[r²SCAN] MgTeO3 (space group R-3): calculated least direct gap = 4.17 eV
[HSE] Ge2Te3 (space group No. 15): calculated least direct gap = 1.58 eV
[HSE] ordered AlAs0.5P0.5 (space group No. 115): calculated least direct gap = 2.13 eV, calculated band gap with spin-orbit coupling = 1.82 eV, density = 3.06 g/cm³, energy above competing phases = 8 meV/atom
[HSE] Cs2WO2F4 (space group No. 8): calculated least direct gap = 5.92 eV, calculated band gap with spin-orbit coupling = 5.81 eV
[HSE] Nd2MgO4 (space group No. 62) (remark: 4f levels left out): calculated least direct gap = 4.41 eV, calculated band gap with spin-orbit coupling = 4.34 eV
[HSE] MgTi2O4 (space group No. 1): calculated least direct gap = 2.04 eV
[r2SCAN+U] SrFe2(SeO3)4 (space group P2/m): calculated least direct gap = 2.58 eV
[HSE] Fe2SnBr6Cl2 (space group No. 147): calculated least direct gap = 2.26 eV, calculated band gap with spin-orbit coupling = 2.04 eV
[HSE] C16H9ClO4 (space group No. 2): calculated least direct gap = 3.70 eV, calculated band gap with spin-orbit coupling = 3.70 eV
[HSE] C18H12N2NiO4 (space group No. 12): calculated least direct gap = 3.35 eV
[r²SCAN] SnGe2O6 (space group No. 15): calculated least direct gap = 3.16 eV, calculated band gap with spin-orbit coupling = 3.06 eV
[HSE] MnPd2O6 (space group P-31m): calculated least direct gap = 3.09 eV
[HSE] BiTi2TaO8 (space group C2/m): calculated least direct gap = 3.59 eV, calculated band gap with spin-orbit coupling = 3.29 eV, calculated least direct gap with spin-orbit coupling = 3.42 eV
[HSE] AgVF6 (space group No. 148): calculated least direct gap = 2.21 eV, calculated band gap with spin-orbit coupling = 2.16 eV
[HSE] La2O2Te (space group No. 139): calculated least direct gap = 3.06 eV
[HSE] NaAlTe2 (space group No. 122): calculated least direct gap = 3.09 eV, calculated band gap with spin-orbit coupling = 2.91 eV
[HSE] Au2SiS3 (space group No. 36): calculated least direct gap = 2.32 eV, calculated band gap with spin-orbit coupling = 1.76 eV, calculated least direct gap with spin-orbit coupling = 2.19 eV
[r2SCAN+rVV10] NaPb2GaBr6 (space group No. 146): calculated least direct gap = 3.00 eV, calculated band gap with spin-orbit coupling = 1.80 eV
[HSE] KBS4O14 (space group No. 9): calculated least direct gap = 7.88 eV, calculated band gap with spin-orbit coupling = 7.86 eV
[r²SCAN] NaCuF4 (space group Cmc21): calculated least direct gap = 1.59 eV
[HSE] Li3InO3 (space group R-3): calculated least direct gap = 5.00 eV, calculated band gap with spin-orbit coupling = 4.83 eV
[HSE] CdB2O4 (space group No. 82): calculated least direct gap = 6.19 eV, density = 5.08 g/cm³, energy above competing phases = 64 meV/atom
[HSE] GaNb3O9 (space group Pmc21): calculated least direct gap = 4.07 eV, calculated band gap with spin-orbit coupling = 4.05 eV
[r2SCANh] BaMn2As2 (space group I4/mmm): calculated least direct gap = 1.44 eV
[r2SCAN+rVV10] K2SrPaSe4 (space group P2/m): calculated least direct gap = 0.86 eV, calculated band gap with spin-orbit coupling = 0.70 eV
[HSE] Rb2Li14Pb3O14 (space group Immm): calculated least direct gap = 3.66 eV, calculated band gap with spin-orbit coupling = 3.44 eV, calculated least direct gap with spin-orbit coupling = 3.68 eV
[HSE] Hf3SnO8 (space group P1): calculated least direct gap = 5.37 eV
[HSE] ordered Rb0.25K0.75Br (space group No. 65): calculated least direct gap = 5.62 eV, calculated band gap with spin-orbit coupling = 5.45 eV, calculated least direct gap with spin-orbit coupling = 5.45 eV
[r²SCAN] TlBa3RhO6 (space group No. 167): calculated least direct gap = 1.12 eV, calculated band gap with spin-orbit coupling = 0.97 eV
[HSE] KAg2SbSe4 (space group No. 121): calculated least direct gap = 1.20 eV, calculated band gap with spin-orbit coupling = 0.65 eV, calculated least direct gap with spin-orbit coupling = 1.21 eV
[HSE] ZnPtO3 (space group No. 148): calculated least direct gap = 3.46 eV, calculated band gap with spin-orbit coupling = 3.32 eV, calculated least direct gap with spin-orbit coupling = 3.48 eV
[HSE] cuspidine-type Gd4Ga2O9: calculated least direct gap = 5.23 eV, calculated band gap with spin-orbit coupling = 5.21 eV